compound  space group  functional  result
BeHg₃Zn₂S₆  Cm  r²SCAN  unit cell volume 521.5 Å³; number of atoms in the cell 24
Ti₆NiP₂  P-62m  r²SCAN  cell volume 132.6 Å³; number of atoms in the cell 9; volume per atom 14.73 Å³
KLiSnN2  P-4m2  r²SCAN  volume of the conventional unit cell (5 atoms) 85.71 Å³
epsilon-InSe  P-6m2  rev-vdW-DF2  volume of the conventional unit cell 239.0 Å³; number of atoms in the cell 8
AuCu₄Sb  F-43m  r²SCAN+SOC  conventional cell volume 344.0 Å³; number of atoms in the cell 24
Sr₂Rh₂Ru  Immm  GGA-PBEsol  unit-cell volume 217.9 Å³; number of atoms in the cell 10
WMoN₂  P-3m1  PBE+rVV10L  unit cell volume 40.41 Å³; number of formula units Z 1
MnFe₄SiP₂  I4/mcm  GGA-PBE  unit cell volume (32 atoms) 361.9 Å³; volume per atom 11.31 Å³
WTiC2  R-3m  GGA-PBE  volume of the conventional unit cell (hexagonal axes, 12 atoms) 123.3 Å³
Sc₃TiN₄  Cmmm  r²SCAN  conventional cell volume (Z = 2) 172.6 Å³
Al₃InAs₄  P-43m  MACE-MPA-0 (machine-learned potential)  cell volume 198.1 Å³; number of atoms in the cell 8; volume per atom 24.76 Å³
Ce₅Si₃  I4/mcm  r²SCAN  conventional cell volume (Z = 4) 799.7 Å³
Sr2CuN  Cmcm  r²SCAN  volume of the unit cell (16 atoms) 370.1 Å³
InGa3N4  Pmn21  HSE  unit cell volume 196.6 Å³; number of formula units Z 2; volume per atom 12.29 Å³
Ba3P6O6N8  P-3  HSE  cell volume (Z = 1) 302.4 Å³
Zr₂Te₅  C2/m  r²SCAN+rVV10  volume of the conventional unit cell (28 atoms) 791.8 Å³
HfNb2C3  P-3m1  MACE-MPA-0 (machine-learned potential)  cell volume V (6 atoms) 70.39 Å³; volume per atom 11.73 Å³
MgZnTe₂  P3m1  revPBE  cell volume 131.4 Å³; number of formula units Z 1; volume per atom 32.85 Å³
ZnSc₂GeN₄  I-42m  PET-OMat-S (machine-learned potential)  unit cell volume 212.2 Å³; number of atoms in the cell 16
Mn₃Fe₆CoNi₅  Cm  MEAM (force field)  cell volume V (30 atoms) 348.5 Å³
MgZn₂Ge₃  Cmmm  GGA-PBEsol  conventional cell volume (12 atoms) 207.0 Å³
BiSO  I4/mmm  MACE-MPA-0 (machine-learned potential)  cell volume (12 atoms) 227.9 Å³; volume per atom 18.99 Å³
LaCu₂  P6/mmm  LAK  volume of the unit cell (3 atoms) 66.24 Å³; volume per atom 22.08 Å³
SiGe  R-3m  rSCAN  conventional cell volume (hexagonal axes) 257.1 Å³; number of atoms in the cell 12